Crystal	Symmetry	System	Theory	Formation energy calculated with the BEEF-vdW functional [eV atom⁻¹]	Bayesian error estimate for the energy of formation (BEEF-vdW) [eV atom⁻¹]	Spread in the energy relative to the mixture of competing phases [meV/atom]	Share of ensemble functionals that energetically favor it over the mixture of competing phases [%]
Pd₃Mn₂Li	Pmma	compare: mixture	BEEF-vdW	-0.415	0.145	5	66